Simulation summary

* Hg5SSeTe3 (Cm), As substituting for Te (site 3 of 3), 1 in 9: DFT-HSE06 (remark: doubtful: it includes the strain energy of another functional's geometry) substitutional energy 1.2 eV
* Zr2PdAl3 (R-3m), Ti substituting for Zr, 1 in 8: optPBE-vdW substitutional energy 0.5 eV
* SnHfSSe3 (P2/m, #10), point defect Sb_Sn (next to 2 S and 4 Se), 1 out of 4: rev-vdW-DF2 substitutional energy 0.4 eV
* HfSe3 (P21/m), Te substituting for Se (site 2 of 3), 1 in 24: rVV10 substitutional energy 0.5 eV
* Ga8P5As3 (P1, #1), point defect Sb_As (site 3 of 3), 1 out of 6: r²SCAN+D3(BJ)-ATM substitutional energy 0.8 eV
* K3NaMo2O8 (P-3m1), S substituting for O (3-fold site), 1 in 24: DFT (LDA) (remark: doubtful: it includes the strain energy of another functional's geometry) substitutional energy 2.6 eV
* tetragonal PbTiO3 (P4mm), Re substituting for Pb, 1 in 8: DFT-HSE06 (remark: doubtful: it includes the strain energy of another functional's geometry) substitutional energy 3.5 eV
* Ga2Au2Ba (P4/nmm, #129), point defect Al_Ga (4-fold site), 1 out of 16: BEEF-vdW substitutional energy 0.1 eV
* AlPd5Sc2 (Pbam, #55), point defect Co_Pd (next to 2 Al, 7 Pd and 4 Sc), 1 out of 20: MACE-MPA-0 (machine-learned potential) substitutional energy 1.4 eV
* In6P2As3Sb (P-4m2), Sn substituting for Sb, 1 in 4: DFT-r2SCAN substitutional energy 0.8 eV
* CuBaSi2P3 (P21/m, #11), point defect Al_Si, 1 out of 8: DFT-HSE06 substitutional energy 0.3 eV
* RhLaMgGe2 (I-4m2, #119), point defect Ba_La, 1 out of 5: DFT-HSE06 substitutional energy 1.9 eV